First-principles data

According to vdW-DF-cx, KLuIrO4 (space group I4mm) has a cell volume (Z = 2) of 180.4 Å³. According to r2SCAN, V3Pt (space group Pm-3m) has a cell volume of 55.36 Å³ and a number of formula units Z of 1. According to HSE06, Y2NbVO8 (space group I-4m2) has a cell volume (24 atoms) of 332.9 Å³. At the HSE06 level, Ba2LaRuO6 (space group R-3) (remark: not the ground state) shows a cell volume (hexagonal axes, Z = 3) of 465.7 Å³. At the LDA level, MgCdSn2Sb4 (space group I-4) shows a cell volume of 535.0 Å³ and a number of formula units Z of 2. According to r2SCAN+rVV10, Hf3Ni2Si3 (space group Cmcm) has a cell volume (Z = 4) of 478.3 Å³. According to BEEF-vdW, post-perovskite CaPtO3 has a cell volume (20 atoms) of 239.4 Å³. At the GFN1-xTB (tight binding) level, GeSi2 (space group Imma) shows a cell volume of 272.4 Å³, a number of formula units Z of 4 and a volume per atom of 22.70 Å³. According to r2SCAN, InGa3Al3As7 (space group R3m) has a cell volume (hexagonal axes, Z = 3) of 990.8 Å³. According to PBEsol, ordered AlP0.5Sb0.5 (space group I-42d) has a cell volume of 389.8 Å³ and a number of atoms in the cell of 16. At the PET-OMat-S (machine-learned potential) level, MgZr4InC2 (space group P-6m2) shows a cell volume (8 atoms) of 150.3 Å³ and a volume per atom of 18.78 Å³. According to r2SCAN, Y2Pt3Sn5 (space group Ibam) has a cell volume of 910.8 Å³, a number of atoms in the cell of 40 and a volume per atom of 22.77 Å³.